formula; space group; case; theory; electron-phonon coupling λ
Mo5Si2As; Fmmm; spin-orbit: if heavy; linear response in r2SCAN; 1.12
MAX-phase niobium germanium carbide; -; -; linear response in r2SCAN; 0.39
HgIn4Te3; P2/c; -; linear response in r2SCAN; 0.74